DFT results

Y₂MgCBr₄ in P-3m1 by r2SCAN+rVV10 -> unit cell volume 197.0 Å³, number of atoms in the cell 8, volume per atom 24.63 Å³
Sc₄InC₂Bi in P-6m2 by r2SCAN -> cell volume V (Z = 1) 149.5 Å³